Ga1 Se4 Te4 V4 (F-43m, no. 216) was studied in r2SCAN, where its principal component of the electric field gradient at the gallium site equals 0.00 ×10²¹ V/m², its principal component of the electric field gradient at the vanadium site equals -0.38 ×10²¹ V/m², its (V_xx − V_yy)/V_zz at the V site equals 0.00, its magnitude of C_Q(V) equals 0.479 MHz, its highest zero-field quadrupole resonance frequency of the V nuclei equals 0.103 MHz and its principal component of the electric field gradient at the tellurium site equals 18.1 ×10²¹ V/m². Within r2SCAN+rVV10, Tl2CeNp2Se6 (C2/m) is found to have a principal component of the electric field gradient at the thallium site of -5.10 ×10²¹ V/m² and a (V_xx − V_yy)/V_zz at the Tl site of 0.02. Within r2SCAN, Au2 Sc1 Zn3 (P6/mmm, no. 191) is found to have a principal component of the electric field gradient at the scandium site of 4.05 ×10²¹ V/m², a (V_xx − V_yy)/V_zz at the Sc site of 0.00, a magnitude of C_Q(Sc) of 21.5 MHz, a highest zero-field quadrupole resonance frequency of the Sc nuclei of 4.62 MHz, a principal component of the electric field gradient at the zinc site of 5.06 ×10²¹ V/m² and a (V_xx − V_yy)/V_zz at the Zn site of 0.55. Within r2SCAN, Li3 S8 Sn1 Y3 (R-3m, no. 166) is found to have a principal component of the electric field gradient at the lithium site of 0.03 ×10²¹ V/m², a (V_xx − V_yy)/V_zz at the Li site of 0.05, a magnitude of C_Q(Li) of 0.029 MHz, a highest zero-field quadrupole resonance frequency of the Li nuclei of 0.014 MHz, a principal component of the electric field gradient at the yttrium site of 3.08 ×10²¹ V/m² and a (V_xx − V_yy)/V_zz at the Y site of 0.33. Within r2SCAN, Sc4GaPSe2 (P2/m) is found to have a principal component of the electric field gradient at the gallium site of 6.78 ×10²¹ V/m², a (V_xx − V_yy)/V_zz at the Ga site of 0.19, a magnitude of C_Q(Ga) of 28.0 MHz, a highest zero-field quadrupole resonance frequency of the Ga nuclei of 14.1 MHz, a principal component of the electric field gradient at the phosphorus site of -0.48 ×10²¹ V/m² and a (V_xx − V_yy)/V_zz at the P site of 0.57. Within r2SCAN, Sc2IrPdGa4 (Amm2) is found to have a principal component of the electric field gradient at the palladium site of 5.94 ×10²¹ V/m², a (V_xx − V_yy)/V_zz at the Pd site of 0.08, a magnitude of C_Q(Pd) of 94.7 MHz and a highest zero-field quadrupole resonance frequency of the Pd nuclei of 28.4 MHz. Within r2SCAN+rVV10, C2H6F3NOSi (P21/c) is found to have a principal component of the electric field gradient at the oxygen site of 21.9 ×10²¹ V/m², a (V_xx − V_yy)/V_zz at the O site of 0.39, a magnitude of C_Q(O) of 13.6 MHz and a highest zero-field quadrupole resonance frequency of the O nuclei of 3.96 MHz. Cs1 Rb1 Se4 W1 (P21/m, no. 11) was studied in r2SCAN+rVV10, where its principal component of the electric field gradient at the cesium site equals -2.27 ×10²¹ V/m², its (V_xx − V_yy)/V_zz at the Cs site equals 0.86, its magnitude of C_Q(Cs) equals 0.188 MHz, its highest zero-field quadrupole resonance frequency of the Cs nuclei equals 0.037 MHz, its principal component of the electric field gradient at the rubidium site equals 2.53 ×10²¹ V/m² and its (V_xx − V_yy)/V_zz at the Rb site equals 0.77. Sc4Zr5 (I4/mmm) was studied in r2SCAN, where its principal component of the electric field gradient at the scandium site equals 0.27 ×10²¹ V/m², its (V_xx − V_yy)/V_zz at the Sc site equals 0.50, its magnitude of C_Q(Sc) equals 1.43 MHz and its highest zero-field quadrupole resonance frequency of the Sc nuclei equals 0.298 MHz. In1 Mg1 Ni1 (Pnma, no. 62) was studied in r2SCAN, where its principal component of the electric field gradient at the magnesium site equals 2.47 ×10²¹ V/m², its (V_xx − V_yy)/V_zz at the Mg site equals 0.69, its magnitude of C_Q(Mg) equals 11.9 MHz, its highest zero-field quadrupole resonance frequency of the Mg nuclei equals 3.32 MHz, its principal component of the electric field gradient at the nickel site equals 2.04 ×10²¹ V/m² and its (V_xx − V_yy)/V_zz at the Ni site equals 0.55. Pa1 S5 Tl5 (C2/m, no. 12) was studied in r2SCAN+rVV10, where its principal component of the electric field gradient at the protactinium site equals 36.1 ×10²¹ V/m² and its (V_xx − V_yy)/V_zz at the Pa site equals 0.23. ErRuGe (Pnma) was studied in r2SCAN, where its principal component of the electric field gradient at the ruthenium site equals 5.87 ×10²¹ V/m², its (V_xx − V_yy)/V_zz at the Ru site equals 0.22, its magnitude of C_Q(Ru) equals 65.3 MHz, its highest zero-field quadrupole resonance frequency of the Ru nuclei equals 19.4 MHz, its principal component of the electric field gradient at the germanium site equals 5.86 ×10²¹ V/m² and its (V_xx − V_yy)/V_zz at the Ge site equals 0.11. F4 K1 Sm1 (Pnma, no. 62) was studied in r2SCAN, where its principal component of the electric field gradient at the potassium site equals 1.53 ×10²¹ V/m², its (V_xx − V_yy)/V_zz at the K site equals 0.95, its magnitude of C_Q(K) equals 2.23 MHz and its highest zero-field quadrupole resonance frequency of the K nuclei equals 1.27 MHz. Within r2SCAN+rVV10, At1 Br5 Pb3 (C2/m, no. 12) is found to have a principal component of the electric field gradient at the astatine site of -67.3 ×10²¹ V/m² and a (V_xx − V_yy)/V_zz at the At site of 0.62. Within r2SCAN+U+rVV10, CoSnF6·6H2O (P-1, no. 2) is found to have a principal component of the electric field gradient at the cobalt site of 10.6 ×10²¹ V/m², a (V_xx − V_yy)/V_zz at the Co site of 0.21, a magnitude of C_Q(Co) of 108 MHz, a highest zero-field quadrupole resonance frequency of the Co nuclei of 23.0 MHz, a principal component of the electric field gradient at the tin site of 0.23 ×10²¹ V/m² and a (V_xx − V_yy)/V_zz at the Sn site of 0.54. Within r2SCAN, Ca1 Cu2 Ga2 Sc1 (P-3m1, no. 164) is found to have a principal component of the electric field gradient at the calcium site of -2.25 ×10²¹ V/m², a (V_xx − V_yy)/V_zz at the Ca site of 0.00, a magnitude of C_Q(Ca) of 2.22 MHz, a highest zero-field quadrupole resonance frequency of the Ca nuclei of 0.476 MHz, a principal component of the electric field gradient at the scandium site of 1.12 ×10²¹ V/m² and a (V_xx − V_yy)/V_zz at the Sc site of 0.00. Within r2SCAN, Cu1 Li1 Mg1 S2 (Pccm, no. 49) is found to have a principal component of the electric field gradient at the sulfur site of -1.93 ×10²¹ V/m², a (V_xx − V_yy)/V_zz at the S site of 0.72, a magnitude of C_Q(S) of 3.24 MHz and a highest zero-field quadrupole resonance frequency of the S nuclei of 1.75 MHz. Ac2 Np1 O5 (C2/c, no. 15) was studied in r2SCAN+U, where its principal component of the electric field gradient at the actinium site equals 40.6 ×10²¹ V/m² and its (V_xx − V_yy)/V_zz at the Ac site equals 0.10. Ga9 Pd2 Y3 (Immm, no. 71) was studied in r2SCAN, where its principal component of the electric field gradient at the palladium site equals 1.37 ×10²¹ V/m², its (V_xx − V_yy)/V_zz at the Pd site equals 0.66, its magnitude of C_Q(Pd) equals 21.8 MHz and its highest zero-field quadrupole resonance frequency of the Pd nuclei equals 6.11 MHz. Within r2SCAN, Hf1 Mg1 P4 Sc2 (P2/m, no. 10) is found to have a principal component of the electric field gradient at the magnesium site of 0.39 ×10²¹ V/m², a (V_xx − V_yy)/V_zz at the Mg site of 0.10, a magnitude of C_Q(Mg) of 1.90 MHz, a highest zero-field quadrupole resonance frequency of the Mg nuclei of 0.568 MHz, a principal component of the electric field gradient at the hafnium site of -4.80 ×10²¹ V/m² and a (V_xx − V_yy)/V_zz at the Hf site of 0.45. Within r2SCAN+rVV10, Bi2SnS4 (R-3m) is found to have a principal component of the electric field gradient at the bismuth site of 1.21 ×10²¹ V/m², a (V_xx − V_yy)/V_zz at the Bi site of 0.00, a magnitude of C_Q(Bi) of 12.3 MHz, a highest zero-field quadrupole resonance frequency of the Bi nuclei of 2.06 MHz, a principal component of the electric field gradient at the tin site of -0.136 ×10²¹ V/m² and a (V_xx − V_yy)/V_zz at the Sn site of 0.00. Within r2SCAN, CaLa3In4 (P4/mmm) is found to have a principal component of the electric field gradient at the calcium site of 0.04 ×10²¹ V/m², a (V_xx − V_yy)/V_zz at the Ca site of 0.00, a magnitude of C_Q(Ca) of 0.040 MHz and a highest zero-field quadrupole resonance frequency of the Ca nuclei of 0.009 MHz. Rb6I5Cl (C2/m) was studied in r2SCAN+rVV10, where its principal component of the electric field gradient at the chlorine site equals 0.174 ×10²¹ V/m², its (V_xx − V_yy)/V_zz at the Cl site equals 0.25, its magnitude of C_Q(Cl) equals 0.344 MHz and its highest zero-field quadrupole resonance frequency of the Cl nuclei equals 0.174 MHz. Co2 In5 Ti2 Zr2 (P2/m, no. 10) was studied in r2SCAN, where its principal component of the electric field gradient at the zirconium site equals 4.54 ×10²¹ V/m², its (V_xx − V_yy)/V_zz at the Zr site equals 0.96, its magnitude of C_Q(Zr) equals 19.3 MHz, its highest zero-field quadrupole resonance frequency of the Zr nuclei equals 5.14 MHz, its principal component of the electric field gradient at the titanium site equals 2.99 ×10²¹ V/m² and its (V_xx − V_yy)/V_zz at the Ti site equals 0.67. F6 K3 Tl1 (P21/c, no. 14) was studied in r2SCAN, where its principal component of the electric field gradient at the thallium site equals 3.62 ×10²¹ V/m² and its (V_xx − V_yy)/V_zz at the Tl site equals 0.32. Within r2SCAN, V3AsN (Cmcm) is found to have a principal component of the electric field gradient at the arsenic site of 3.31 ×10²¹ V/m², a (V_xx − V_yy)/V_zz at the As site of 0.14, a magnitude of C_Q(As) of 24.9 MHz, a highest zero-field quadrupole resonance frequency of the As nuclei of 12.5 MHz, a principal component of the electric field gradient at the nitrogen site of -1.47 ×10²¹ V/m² and a (V_xx − V_yy)/V_zz at the N site of 0.06. Within r2SCAN+rVV10, Ge1 Pd1 Te4 (Cmc21, no. 36) is found to have a principal component of the electric field gradient at the palladium site of 2.34 ×10²¹ V/m², a (V_xx − V_yy)/V_zz at the Pd site of 0.48, a magnitude of C_Q(Pd) of 37.3 MHz, a highest zero-field quadrupole resonance frequency of the Pd nuclei of 10.8 MHz, a principal component of the electric field gradient at the germanium site of -10.2 ×10²¹ V/m² and a (V_xx − V_yy)/V_zz at the Ge site of 0.30. Within r2SCAN, As2 Sc1 Ti1 (R-3m, no. 166) is found to have a principal component of the electric field gradient at the scandium site of 0.43 ×10²¹ V/m², a (V_xx − V_yy)/V_zz at the Sc site of 0.00, a magnitude of C_Q(Sc) of 2.29 MHz, a highest zero-field quadrupole resonance frequency of the Sc nuclei of 0.491 MHz, a principal component of the electric field gradient at the titanium site of -1.11 ×10²¹ V/m² and a (V_xx − V_yy)/V_zz at the Ti site of 0.00. CH3KO4S (P21/c, no. 14) was studied in r2SCAN+rVV10, where its principal component of the electric field gradient at the potassium site equals 1.49 ×10²¹ V/m², its (V_xx − V_yy)/V_zz at the K site equals 0.69, its magnitude of C_Q(K) equals 2.17 MHz, its highest zero-field quadrupole resonance frequency of the K nuclei equals 1.17 MHz, its principal component of the electric field gradient at the carbon site equals 5.07 ×10²¹ V/m² and its (V_xx − V_yy)/V_zz at the C site equals 0.07. Within r2SCAN+rVV10, Br1 Cl3 H2 Y2 (P3m1, no. 156) is found to have a principal component of the electric field gradient at the bromine site of 5.45 ×10²¹ V/m², a (V_xx − V_yy)/V_zz at the Br site of 0.00, a magnitude of C_Q(Br) of 40.7 MHz and a highest zero-field quadrupole resonance frequency of the Br nuclei of 20.3 MHz. Gd1 Rb1 Se3 Zn1 (Cmcm, no. 63) was studied in r2SCAN+rVV10, where its principal component of the electric field gradient at the rubidium site equals 1.07 ×10²¹ V/m², its (V_xx − V_yy)/V_zz at the Rb site equals 0.57, its magnitude of C_Q(Rb) equals 3.46 MHz, its highest zero-field quadrupole resonance frequency of the Rb nuclei equals 1.82 MHz, its principal component of the electric field gradient at the gadolinium site equals 6.53 ×10²¹ V/m² and its (V_xx − V_yy)/V_zz at the Gd site equals 0.23. YPtAsO (P4/nmm) was studied in r2SCAN, where its principal component of the electric field gradient at the oxygen site equals -0.14 ×10²¹ V/m², its (V_xx − V_yy)/V_zz at the O site equals 0.00, its magnitude of C_Q(O) equals 0.084 MHz and its highest zero-field quadrupole resonance frequency of the O nuclei equals 0.025 MHz.